1. KLaSTe [No. 160]: PET-MAD-S 1.6 (machine-learned potential) elastic constant C44 20.27 GPa, Hill-averaged Poisson ratio 0.243, isotropic aggregate V_P 3.743 km/s, transverse elastic wave velocity in the polycrystal 2.180 km/s, Debye temperature derived from elastic moduli 223.2 K
2. marcasite-type NiSb₂(010)/hexagonal TaB₂(101̄1) junction, lattice match 4: r²SCAN+rVV10 work of separation W_sep 1.28 J m-2, minimum interfacial distance 2.08 Å, work function of NiSb₂ minus that of TaB₂ 0.262 eV
3. Tl₂PtBr₄Cl₂ [No. 12]: r²SCAN+rVV10 principal EFG component V_zz at the Cl site 26.1 ×10²¹ V/m², Cl-site field-gradient asymmetry parameter 0.00, magnitude of the Cl quadrupole coupling constant 51.6 MHz, highest-frequency Cl NQR line 25.8 MHz
4. GeTa₂Te₄ [No. 14]: r²SCAN+rVV10 depth of the monolayer conduction band minimum below the vacuum level 4.24 eV, monolayer thickness between outermost atomic centers 3.79 Å, interlayer distance in the bulk crystal 7.21 Å, closest interlayer contact distance 3.89 Å
5. ordered Sc₂S₀.₅Te₂.₅ [No. 12]: HISS theoretical E_g 0.00 eV
6. Cd4HgSeTe4 [I-4]: WC theoretical lowest direct band-gap energy E_dir 0.310 eV
7. LiAgAl₂Se₄ [No. 82]: BEEF-vdW hole effective mass (harmonic mean over directions) 1.533 m₀
8. TiPd12Al3 [P4/mmm]: r²SCAN unscreened intraband plasma energy 3.68 eV, lowest principal unscreened plasma frequency 2.64 eV, plasmonic figure of merit −ε′/ε″ at 633 nm 0.11, α_s (opaque sample) 37 %, light transmittance τ_v of a 10 nm layer 14 %, spectral width of the indefinite-permittivity range 0.00 eV
9. chalcopyrite CuAlTe₂(110)/cubic CdS(110) interface: r²SCAN+rVV10 with HSE06 band edges valence band offset E_v(CuAlTe₂) − E_v(CdS) 1.48 eV
10. CrTiAsO₆ [No. 163]: r²SCAN+U net magnetic moment μ 0.00 Bohr magnetons per atom
11. AgMnPdO₄ [No. 74], for T = 300 K: r²SCAN+U lattice thermal conductivity (k_L) 4.6 W/m·K, lattice thermal conductivity κ_pure of isotopically pure material 4.7 W/m·K, κ_ph with boundary scattering for 100 nm grains 3.5 W/m·K, phonon thermal diffusivity 1.7 mm²/s, C_V/V 2.68 MJ/(m³ K), anharmonic phonon line width in % of frequency (heat-capacity-weighted average) 2.0
12. AgGaAl₂ [No. 123]: r²SCAN worst-axis ρ_0λ 10.2 ×10⁻¹⁶ Ω m²